We ran r2SCAN meta-GGA on a-Zr$_{76}$Ni$_{24}$ (at.%) (remark: a learned potential made the glass; this method failed its lab check) and found that its total thermal conductivity κ$_{tot}$ at T = 300 K is 5.39 W/m-K, its electron thermal conductivity at 300 K is 4.79 W/m-K and its vibrational thermal conductivity κ$_{vib}$ (300 K) is 0.60 W/m-K.